Simulation summary

r2SCAN gives Ti$_{2}$NiPtGa$_{2}$ (P$\bar{6}$m2) a conventional cell volume (Z = 1) of 87.24 Å³ and a volume per atom of 14.54 Å³.

PET-OMat-S+D3(BJ) (machine-learned potential) predicts that TiSn$_{2}$S$_{6}$ (P$\bar{3}$m1) has a unit cell volume of 192.2 Å³ and a number of formula units Z of 1.